DFT results

Task: estimate the HSE06 result for orthorhombic SnGe5Si2 (space group Amm2).
Answer: conventional cell volume 377.1 Å³ and number of formula units Z 2